SrCoSn2Ge (strontium cobalt tin germanide) (I4mm)
functional: r²SCAN
volume of the unit cell: 223.9 Å³
number of atoms in the cell: 10
volume per atom: 22.39 Å³

YAu3B2 (yttrium gold boride) (P6/mmm)
functional: HSE06
cell volume V: 92.52 Å³
number of formula units Z: 1
volume per atom: 15.42 Å³

ScAl3C3 (scandium aluminum carbide) (P-6m2)
functional: PBEsol
cell volume: 93.29 Å³
number of formula units Z: 1

NaN3 (sodium nitride) (I-4m2)
functional: r²SCAN
unit-cell volume (Z = 2): 150.0 Å³

SrTaIr intermetallic (P4/nmm)
functional: r²SCAN
volume of the conventional unit cell (Z = 2): 154.2 Å³
volume per atom: 25.70 Å³

hcp Ta
functional: LDA
volume of the conventional unit cell (2 atoms): 35.10 Å³
volume per atom: 17.55 Å³

Rb2Tl2CdBr6 (C2/m)
functional: r²SCAN+rVV10
volume of the unit cell (22 atoms): 808.1 Å³

Sc4Zr intermetallic (I4/m)
functional: SevenNet-l3i5 (machine-learned potential)
cell volume: 240.5 Å³
number of formula units Z: 2

AgMg2InSe4 (silver magnesium indium selenide) (Pmn21)
functional: r²SCAN
conventional cell volume: 435.4 Å³
number of formula units Z: 2

RbClF6 (R-3m)
functional: BEEF-vdW
unit cell volume (hexagonal axes, 24 atoms): 416.5 Å³
volume per atom: 17.35 Å³

KAuO2 (potassium gold oxide) (C2/m)
functional: r²SCAN
volume of the unit cell (8 atoms): 133.7 Å³
volume per atom: 16.71 Å³

Ra2MgF6 (I4/mmm)
functional: r²SCAN
unit cell volume: 283.7 Å³
number of formula units Z: 2

AuIn intermetallic (P63/mmc)
functional: vdW-DF2
remark: doubtful: it relaxed to a cell whose proportions differ from the given one's by over 8%
cell volume (4 atoms): 107.4 Å³

CaCl2 (calcium chloride) (Fm-3m)
functional: PBE+D3(BJ)
cell volume V (Z = 4): 294.8 Å³

double perovskite Sr2AlSbO6
functional: r²SCAN
conventional cell volume (Z = 4): 469.6 Å³
volume per atom: 11.74 Å³

SrVGe3O9 (P-6c2)
functional: PBE+U
cell volume: 404.6 Å³
number of formula units Z: 2

TaNbC2 (tantalum niobium carbide) (R-3m)
functional: PET-OMat-S (machine-learned potential)
unit-cell volume (hexagonal axes, 12 atoms): 136.0 Å³

Ba2FeReO6 (barium iron rhenium oxide) (I4/mmm)
functional: r²SCAN+U
cell volume (Z = 2): 268.2 Å³

In6PAs4Sb (P3m1)
functional: PBEsol
unit cell volume: 344.7 Å³
number of atoms in the cell: 12
volume per atom: 28.73 Å³

Hf2TaC2Te (P63/mmc)
functional: r²SCAN
cell volume (12 atoms): 182.6 Å³

TiCuAl4 intermetallic (Cmmm)
functional: HISS+SOC
unit-cell volume (12 atoms): 216.0 Å³
volume per atom: 18.00 Å³

AlB2 (aluminum boride) (P6/mmm)
functional: rSCAN
unit cell volume: 25.23 Å³
number of atoms in the cell: 3

VCu3O6 (vanadium copper oxide) (Cmc21)
functional: HSE06
volume of the unit cell: 518.2 Å³
number of atoms in the cell: 40

Rb5Li6B11O22 (C2)
functional: r²SCAN
unit cell volume (Z = 2): 1089 Å³